Simulation summary

formula; symmetry; functional; DOS within ~0.2 eV of E_F [states/eV per atom]
ordered As2S0.5Se2.5; No. 12; DFT-r2SCAN; 0.118